DFT results

We ran r2SCAN+rVV10 on GaCs3Te4 in No. 44 and found that its Cs 5p orbital occupancy per atom is 6.0, its mean energy of the filled cesium 5p states measured from the Fermi level is -8.46 eV, its Ga 4s orbital occupancy per atom is 1.1, its mean energy of the filled gallium 4s states measured from the Fermi level is -6.70 eV, its Ga 4p orbital occupancy per atom is 2.0 and its Te 5s orbital occupancy per atom is 1.8.
When Ga8Ag2Cu in No. 71 is calculated with r²SCAN, the Cu 3d orbital occupancy per atom is 9.6, the mean energy of the filled copper 3d states measured from the Fermi level is -3.97 eV, the Ag 4d orbital occupancy per atom is 9.7, the mean energy of the filled silver 4d states measured from the Fermi level is -5.49 eV, the Ga 4s orbital occupancy per atom is 1.2 and the mean energy of the filled gallium 4s states measured from the Fermi level is -5.96 eV.
We ran r²SCAN on Fr2SiO4H2 in No. 2 and found that its H 1s orbital occupancy per atom is 0.4, its barycentre of the filled part of the H 1s band referenced to the valence band edge Ev is -7.00 eV, its Si 3p orbital occupancy per atom is 1.0, its barycentre of the filled part of the Si 3p band referenced to the valence band edge Ev is -4.01 eV, its O 2p orbital occupancy per atom is 5.2 and its barycentre of the filled part of the O 2p band referenced to the valence band edge Ev is -2.43 eV.
When As2Se3 in No. 163 is calculated with r2SCAN+rVV10, the As 4s orbital occupancy per atom is 1.9, the mean energy of the filled arsenic 4s states measured from the Fermi level is -10.76 eV, the As 4p orbital occupancy per atom is 2.7, the Se 4p orbital occupancy per atom is 4.3 and the mean energy of the filled selenium 4p states measured from the Fermi level is -3.20 eV.
When TaYSr2O6 in No. 87 is calculated with r²SCAN, the Y 4d orbital occupancy per atom is 1.3, the barycentre of the filled part of the Y 4d band referenced to the valence band edge Ev is -2.23 eV, the Ta 5d orbital occupancy per atom is 2.4, the barycentre of the filled part of the Ta 5d band referenced to the valence band edge Ev is -3.15 eV, the O 2p orbital occupancy per atom is 5.1 and the barycentre of the filled part of the O 2p band referenced to the valence band edge Ev is -1.58 eV.
When SnAg2Se2S in No. 36 is calculated with r2SCAN+rVV10, the Ag 4d orbital occupancy per atom is 9.8, the barycentre of the filled part of the Ag 4d band referenced to the valence band edge Ev is -3.37 eV, the Sn 5s orbital occupancy per atom is 1.3, the barycentre of the filled part of the Sn 5s band referenced to the valence band edge Ev is -8.66 eV, the Sn 5p orbital occupancy per atom is 2.0 and the Se 4p orbital occupancy per atom is 4.7.
When Pr3Ni6Ga2 in Im-3m is calculated with r²SCAN, the Ga 4p orbital occupancy per atom is 2.4 and the mean energy of the filled gallium 4p states measured from the Fermi level is -2.98 eV.
We ran r²SCAN on USc2Ba3O9 in No. 164 and found that its Ba 5p orbital occupancy per atom is 5.9, its barycentre of the filled part of the Ba 5p band referenced to the valence band edge Ev is -10.89 eV, its Sc 3d orbital occupancy per atom is 1.3, its barycentre of the filled part of the Sc 3d band referenced to the valence band edge Ev is -2.15 eV, its U 6d orbital occupancy per atom is 1.9 and its barycentre of the filled part of the U 6d band referenced to the valence band edge Ev is -3.34 eV.
When Sc2Ba3TeO9 in No. 186 is calculated with r²SCAN, the Te 5p orbital occupancy per atom is 1.2, the barycentre of the filled part of the Te 5p band referenced to the valence band edge Ev is -5.12 eV, the O 2p orbital occupancy per atom is 5.1 and the barycentre of the filled part of the O 2p band referenced to the valence band edge Ev is -1.79 eV.
When FeV7 in No. 139 is calculated with r²SCAN, the V 3d orbital occupancy per atom is 4.0, the mean energy of the filled vanadium 3d states measured from the Fermi level is -1.47 eV, the Fe 3d orbital occupancy per atom is 6.8 and the mean energy of the filled iron 3d states measured from the Fermi level is -2.15 eV.
When Al5NbSc6 in No. 71 is calculated with r²SCAN, the Sc 3d orbital occupancy per atom is 1.9, the mean energy of the filled scandium 3d states measured from the Fermi level is -1.47 eV, the Nb 4d orbital occupancy per atom is 4.5, the mean energy of the filled niobium 4d states measured from the Fermi level is -1.10 eV, the Al 3p orbital occupancy per atom is 2.5 and the mean energy of the filled aluminum 3p states measured from the Fermi level is -2.18 eV.
When InScMgTe3 in No. 63 is calculated with r2SCAN+rVV10, the Sc 3d orbital occupancy per atom is 1.7, the barycentre of the filled part of the Sc 3d band referenced to the valence band edge Ev is -2.26 eV, the In 5s orbital occupancy per atom is 1.9, the barycentre of the filled part of the In 5s band referenced to the valence band edge Ev is -3.57 eV, the In 5p orbital occupancy per atom is 1.1 and the Te 5s orbital occupancy per atom is 1.8.
When In2Pt3Sb in No. 63 is calculated with r²SCAN, the Pt 5d orbital occupancy per atom is 9.0, the mean energy of the filled platinum 5d states measured from the Fermi level is -3.57 eV, the In 5s orbital occupancy per atom is 1.2, the mean energy of the filled indium 5s states measured from the Fermi level is -5.82 eV, the In 5p orbital occupancy per atom is 1.9 and the mean energy of the filled indium 5p states measured from the Fermi level is -3.76 eV.
When Zn2V5C3 in No. 166 is calculated with r²SCAN, the V 3d orbital occupancy per atom is 3.9, the mean energy of the filled vanadium 3d states measured from the Fermi level is -2.67 eV, the Zn 3d orbital occupancy per atom is 9.9, the mean energy of the filled zinc 3d states measured from the Fermi level is -6.89 eV, the C 2p orbital occupancy per atom is 3.3 and the mean energy of the filled carbon 2p states measured from the Fermi level is -4.63 eV.
We ran r2SCAN+rVV10 on C18H14ClP in No. 2 and found that its C 2p orbital occupancy per atom is 3.1, its H 1s orbital occupancy per atom is 0.7, its barycentre of the filled part of the H 1s band referenced to the valence band edge Ev is -5.86 eV, its P 3p orbital occupancy per atom is 3.0, its barycentre of the filled part of the P 3p band referenced to the valence band edge Ev is -3.02 eV and its Cl 3p orbital occupancy per atom is 5.1.
We ran r2SCAN+rVV10 on Ta2Cu3Cs3S8 in No. 5 and found that its Cs 5p orbital occupancy per atom is 6.0, its barycentre of the filled part of the Cs 5p band referenced to the valence band edge Ev is -8.11 eV, its Cu 3d orbital occupancy per atom is 9.7, its barycentre of the filled part of the Cu 3d band referenced to the valence band edge Ev is -1.88 eV, its Ta 5d orbital occupancy per atom is 3.8 and its S 3p orbital occupancy per atom is 4.8.
When Ga2ScAcO6 in No. 148 is calculated with r²SCAN, the Sc 3d orbital occupancy per atom is 1.1, the barycentre of the filled part of the Sc 3d band referenced to the valence band edge Ev is -2.29 eV, the Ga 4s orbital occupancy per atom is 0.5, the barycentre of the filled part of the Ga 4s band referenced to the valence band edge Ev is -5.00 eV, the Ga 4p orbital occupancy per atom is 0.7 and the barycentre of the filled part of the Ga 4p band referenced to the valence band edge Ev is -2.97 eV.
When UEr2Ca3N6 in No. 12 is calculated with r²SCAN, the N 2p orbital occupancy per atom is 4.2 and the barycentre of the filled part of the N 2p band referenced to the valence band edge Ev is -1.32 eV.
We ran r2SCAN+rVV10 on InSn5Se6 in C2/m and found that its In 5s orbital occupancy per atom is 1.5, its mean energy of the filled indium 5s states measured from the Fermi level is -4.23 eV, its In 5p orbital occupancy per atom is 1.4, its Sn 5s orbital occupancy per atom is 1.9, its mean energy of the filled tin 5s states measured from the Fermi level is -6.24 eV and its Sn 5p orbital occupancy per atom is 1.8.
We ran r²SCAN on Al5Ni2TaTi2 in No. 127 and found that its Ti 3d orbital occupancy per atom is 2.8, its mean energy of the filled titanium 3d states measured from the Fermi level is -1.99 eV, its Ta 5d orbital occupancy per atom is 4.4, its mean energy of the filled tantalum 5d states measured from the Fermi level is -2.35 eV, its Ni 3d orbital occupancy per atom is 8.9 and its mean energy of the filled nickel 3d states measured from the Fermi level is -2.82 eV.
We ran r2SCAN+U on NpNbO4 in C2/c and found that its Np 6d orbital occupancy per atom is 1.1, its barycentre of the filled part of the Np 6d band referenced to the valence band edge Ev is -5.63 eV, its Np 5f orbital occupancy per atom is 4.1, its barycentre of the filled part of the Np 5f band referenced to the valence band edge Ev is -0.28 eV, its Nb 4d orbital occupancy per atom is 2.6 and its barycentre of the filled part of the Nb 4d band referenced to the valence band edge Ev is -6.11 eV.
We ran r²SCAN on Mg3AgBi in P21/m and found that its Ag 4d orbital occupancy per atom is 9.9, its mean energy of the filled silver 4d states measured from the Fermi level is -5.54 eV, its Bi 6s orbital occupancy per atom is 1.9, its mean energy of the filled bismuth 6s states measured from the Fermi level is -11.51 eV, its Bi 6p orbital occupancy per atom is 4.6 and its mean energy of the filled bismuth 6p states measured from the Fermi level is -3.07 eV.
We ran r²SCAN on BiSnPt6 in No. 123 and found that its Bi 6s orbital occupancy per atom is 1.8, its mean energy of the filled bismuth 6s states measured from the Fermi level is -11.65 eV, its Bi 6p orbital occupancy per atom is 2.9 and its mean energy of the filled bismuth 6p states measured from the Fermi level is -5.67 eV.
We ran r²SCAN on Ir2NiMo in No. 59 and found that its Mo 4d orbital occupancy per atom is 5.2, its mean energy of the filled molybdenum 4d states measured from the Fermi level is -3.54 eV, its Ni 3d orbital occupancy per atom is 8.8, its mean energy of the filled nickel 3d states measured from the Fermi level is -2.13 eV, its Ir 5d orbital occupancy per atom is 7.9 and its mean energy of the filled iridium 5d states measured from the Fermi level is -3.72 eV.